compound & space group & theory & ΔE_hull [meV/atom] & atomisation energy per atom [eV per atom] & D(EF) [per eV per atom] & bare Sommerfeld coefficient [mJ/(mol K²)] & ρ [g/cm³] \\
\hline
Ni20Zn3B6 & Fm-3m & r²SCAN & 0.0 & 4.91 & 0.46 & 31.3 & 8.49 \\